Simulation summary

Mg₃NpO₆ in R3̄ / r2SCAN / spacing between the uppermost valence band and the next one of like spin 0.61 eV / absolute VBM↑–VBM↓ separation 0.05 eV
BaV(SO₄)₂ in R3̄ / r2SCAN+U / spacing between the uppermost valence band and the next one of like spin 0.12 eV